DFT results

formula; symmetry; functional; unit cell volume [Å³]; number of formula units Z
Mo2S7SeTa2; P3m1, trigonal; PBE+D3(BJ); 220.2; 1